DFT results

## NaAgGa2S4 (space group I-4)
r2SCAN results
formation energy: -0.9 eV/atom

## Na2Ni3O5 (space group P-1), temperature: 300
Boltzmann equation in r2SCAN+U results
remark: without scattering by electrons or spins
mean lattice thermal conductivity in r2SCAN+U at 300 K: 3.84 W/(m K)
lattice thermal conductivity in its worst direction at 300 K by the Boltzmann equation in r2SCAN+U: 3.03 W/(m K)
ratio of the best direction's lattice thermal conductivity to the worst's at 300 K by the Boltzmann equation in r2SCAN+U: 1.48

## Y2Pd4ZnSn3 (space group P-4m2)
r2SCAN results
volume: 21 Å³/atom

## Te2Se (space group P-3m1)
r2SCAN results
remark: doubtful
density of states within about 0.2 eV of the Fermi level: 0.239 states/eV per atom